Task: estimate the r²SCAN+rVV10 result for rhombohedral manganese platinum oxide (MnPt3O8) in R-3m (remark: not the ground state).
Answer: magnetic moment 3.0 μB/formula unit

Task: estimate the r²SCAN+U+rVV10 result for MoIBr3 in C2/m.
Answer: magnetic moment 2.0 μB per formula unit